First-principles data

We ran r2SCAN on Au2Zn (space group I4/mmm) and found that its plasma frequency ωp is 8.50 eV, its square root of the mean-square Fermi velocity is 13.4 ×10⁵ m/s, its electrical resistivity times electron MFP is 9.38 ×10⁻¹⁶ Ω m², its smallest intraband plasma frequency is 8.45 eV, its ħω_p (max) is 8.58 eV and its ρ × λ (best axis) is 9.28 ×10⁻¹⁶ Ω m².
We ran r2SCAN on CoFeNb2 (space group P4/nmm, no. 129) and found that its cell volume per atom is 14.8 A^3/atom.
We ran PBEsol on a Pd atom occupying a vanadium lattice site in orthorhombic indium vanadate (1/6 substitution) and found that its total magnetization of the cell is 1 Bohr magnetons and its largest local magnetic moment (spin contribution) is 0.320 Bohr magnetons.
We ran r2SCAN on Ga2In2PN2Sb (space group P-4, no. 81) (superlattice with 2/2 periodicity) and found that its E_f is -0.12 eV per atom.
We ran r²SCAN+rVV10 with HSE06 band edges on the cubic SrO(100)/sillenite-type Bi12GeO20(100) heterojunction and found that its barrier height for holes going from SrO to Bi12GeO20 is 0.341 eV and its barrier height for electrons going from Bi12GeO20 to SrO is 1.74 eV.
When InCuTi4C2 (space group P-6m2, no. 187) is calculated with r2SCAN, the electric field gradient Vzz at Cu is -4.48 ×10²¹ V/m², the copper electric field gradient (EFG) asymmetry parameter is 0.00, the absolute value of eQV_zz/h at the copper nucleus is 23.8 MHz, the highest pure quadrupole resonance frequency of copper is 11.9 MHz, the electric field gradient Vzz at In is -22.8 ×10²¹ V/m² and the indium electric field gradient (EFG) asymmetry parameter is 0.00.
When MgZrCu4 (space group F-43m) is calculated with r2SCAN, the E_f is -0.16 eV per atom.
When a P atom occupying a Si lattice site in melilite-type strontium zinc silicate (defect formation energy minimized over growth conditions) is calculated with r²SCAN with HSE06 band edges, the defect formation energy at mid-gap is -0.01 eV.
We ran rev-vdW-DF2 on Sn2Sb (space group R-3m, no. 166) and found that its net magnetic moment μ is 0.00 Bohr magnetons per atom.
When AlCoMn (space group P4/nmm, no. 129) is calculated with WC (remark: doubtful: it includes the strain energy of another functional's geometry), the E_f is -0.29 eV per atom.
When rhombohedral MgB9N(0001) on top of tetragonal SnO2(101) is calculated with r²SCAN+rVV10, the work of separation per unit area is 3.09 J m⁻², the minimum atom–atom distance between film and substrate is 1.40 Å and the dipole-induced potential shift at the interface is -1.02 eV.
When a (11-1) slab of Ta2K3S11 (space group C2/c, no. 15) (KS termination above KS and S, from the bulk band edges) is calculated with HSE06, the surface electron affinity χ is 2.55 eV.
When BeCu2GeSe4 (space group I-4, no. 82) is calculated with r2SCAN, the cell volume per atom is 20.3 A^3/atom.
We ran r2SCAN on AlGaZn2Ca (space group Imm2, no. 44) and found that its ⟨q_Bader⟩(Ca) is 1.38 e, its ⟨q_Bader⟩(Zn) is -0.59 e, its ⟨q_Bader⟩(Ga) is -1.22 e and its ⟨q_Bader⟩(Al) is 1.01 e.
When Pd8Si (space group P4/mmm, no. 123) is calculated with r2SCAN (remark: the magnetic order is undecided), the largest atom-resolved magnetic moment is 0.29 Bohr magnetons, the magnetisation μ0M is 0.06 T, the abs(P(EF)) is 42 % and the E(lowest non-FM order) − E(FM) is 0.0 meV per magnetic atom.
We ran r2SCAN on Ni4ZrHf2Sb4 (space group I-42m, no. 121) (remark: signs depend on the cell's orientation) and found that its piezoelectric modulus d14 is 0.1 pC/N and its piezoelectric modulus d36 is 0.6 pC/N.